Calculated properties

When BeZn2Hg2Te5 (P1) is calculated with DFT (r2SCAN), the unit cell volume (10 atoms) is 296.8 Å³.
We ran DFT (r2SCAN) on Zr2Cd4O (R-3m) and found that its unit cell volume (hexagonal axes) is 395.4 Å³ and its number of formula units Z is 3.
We ran hybrid DFT (HSE06) on Ni2Ta4S7O5 (Amm2) (remark: doubtful) and found that its unit cell volume (Z = 2) is 700.3 Å³ and its volume per atom is 19.45 Å³.
We ran hybrid DFT (HSE06) on V3Co (Pm-3n) and found that its unit cell volume (8 atoms) is 96.61 Å³.